Calculated properties

## LaInAlSn (Pmmm)
LDA results
cell volume V: 96.39 Å³
number of atoms in the cell: 4
volume per atom: 24.10 Å³

## RuGe2 (C2/m)
r2SCAN results
cell volume V (Z = 4): 186.7 Å³
volume per atom: 15.56 Å³

## W2TiSnS8 (P-6m2)
rev-vdW-DF2 results
cell volume V: 230.8 Å³
number of formula units Z: 1

## NbPdGa (I4mm)
SevenNet-l3i5 (machine-learned potential) results
cell volume V (Z = 2): 95.84 Å³

## TaRhCuNi3 (R3m)
HSE06 results
cell volume V (hexagonal axes): 217.0 Å³
number of atoms in the cell: 18

## Zn2Sb3As (P41)
r2SCAN results
cell volume V: 696.0 Å³
number of formula units Z: 4

## Al2ZnO4 (R3m)
PBE results
cell volume V (hexagonal axes): 211.6 Å³
number of formula units Z: 3

## HfVF6 (C2/m)
r2SCAN+U results
cell volume V: 263.7 Å³
number of atoms in the cell: 16

## LiHfRhSn (F-43m)
r2SCAN results
cell volume V: 262.1 Å³
number of atoms in the cell: 16
volume per atom: 16.38 Å³

## Hg3ZnSe2Te2 (Pmm2)
SOGGA results
cell volume V: 236.4 Å³
number of atoms in the cell: 8
volume per atom: 29.55 Å³

## InScB2N4 (I-42m)
r2SCAN results
cell volume V: 155.5 Å³
number of atoms in the cell: 16

## Ca3ZnO4 (Pm)
HSE06 results
cell volume V (8 atoms): 122.8 Å³

## Cd2SrWO6 (C2/m)
LDA results
cell volume V: 267.2 Å³
number of atoms in the cell: 20

## antiperovskite Sc3SnC
r2SCAN results
cell volume V (Z = 1): 92.51 Å³

## wurtzite BAs (P63mc)
CHGNet 0.3.0 (machine-learned potential) results
cell volume V (4 atoms): 56.24 Å³
volume per atom: 14.06 Å³

## ScZrMn4 (F-43m)
r2SCAN results
cell volume V (24 atoms): 394.3 Å³

## TlBSe3 (Cc)
HSEsol results
cell volume V (20 atoms): 476.8 Å³
volume per atom: 23.84 Å³

## zinc-blende SiGe (F-43m)
MACE-MPA-0 (machine-learned potential) results
cell volume V: 173.6 Å³
number of formula units Z: 4

## V2SiO6 (P2_1)
r2SCAN+U results
cell volume V (72 atoms): 768.2 Å³

## (NH4)2K10LiZn6RhF28 (P1)
r2SCAN+rVV10 results
cell volume V (Z = 1): 688.2 Å³
volume per atom: 12.29 Å³

## CoNi3Al4 (R3)
BLYP results
cell volume V (hexagonal axes): 305.9 Å³
number of atoms in the cell: 24
volume per atom: 12.75 Å³

## TiMoGe (Pmm2)
SevenNet-0 (machine-learned potential) results
cell volume V: 94.26 Å³
number of formula units Z: 2

## Rb2CdGeSe4 (I-42m)
r2SCAN results
cell volume V (16 atoms): 478.8 Å³

## W2MnFe (P4/mmm)
PBE results
cell volume V: 54.33 Å³
number of atoms in the cell: 4

## Ra2PdO3 (Immm)
PBEsol results
cell volume V: 219.3 Å³
number of formula units Z: 2
volume per atom: 18.28 Å³

## Na2SrPbCl6 (R3)
r2SCAN results
cell volume V (hexagonal axes): 857.3 Å³
number of atoms in the cell: 30
volume per atom: 28.58 Å³

## TiCr2In (P4mm)
r2SCAN results
cell volume V: 770.4 Å³
number of atoms in the cell: 48

## Al2Se3 (aluminum selenide) (Cc)
r2SCAN+rVV10 results
cell volume V (Z = 4): 494.0 Å³

## SrCa2Sn4 (Immm)
MACE-MPA-0 (machine-learned potential) results
cell volume V (14 atoms): 443.3 Å³
volume per atom: 31.66 Å³

## monoclinic yttrium oxide
PBEsol results
cell volume V: 404.4 Å³
number of atoms in the cell: 30

## post-perovskite CaPtO3
r2SCAN+rVV10 results
cell volume V (Z = 4): 226.0 Å³

## Tl4RaSe7 (Pc)
r2SCAN+rVV10 results
cell volume V: 757.4 Å³
number of formula units Z: 2